{"compound": "Im-3m Mo(110) on P63/mmc Tc(10-10)", "method": "r2SCAN+rVV10", "work of interfacial separation [J/m2]": 5.43, "minimum interfacial distance [angstrom]": 2.40, "ΔΦ (Mo relative to Tc) [eV]": 0.15}
{"compound": "Fm-3m HfC(100)/P-6m2 WC(10-10) interface", "method": "r2SCAN+rVV10", "work of interfacial separation [J/m2]": 2.61, "minimum interfacial distance [angstrom]": 1.62, "ΔΦ (HfC relative to WC) [eV]": -1.30}